Computed values

r²SCAN+rVV10 with HSE06 band edges predicts that interstitial S in MgCd3S4 (P-43m) (in the growth that favours it most) has a formation energy with Fermi level at valence band top (charge +4) of 1.46 eV, a formation energy with Fermi level at valence band top (charge +3) of 1.01 eV, a formation energy with Fermi level at valence band top (charge +2) of 0.61 eV, a formation energy with Fermi level at valence band top (charge +1) of 0.91 eV, a formation energy with Fermi level at valence band top (charge 0) of 1.54 eV and a formation energy with Fermi level at valence band top (charge -2) of 7.12 eV.
r²SCAN+rVV10 with HSE06 band edges predicts that S on F's site in PNF2 (Cmc21) (in the growth that favours it most) has a formation energy with Fermi level at valence band top (charge +1) of 0.07 eV, a formation energy with Fermi level at valence band top (charge 0) of 2.02 eV and a formation energy with Fermi level at valence band top (charge -1) of 5.33 eV.